DFT results

## α-lithium aluminate [R3̄m]
PBE0@PBE results
theoretical smallest valence-to-conduction band gap at the same k-point: 9.113 eV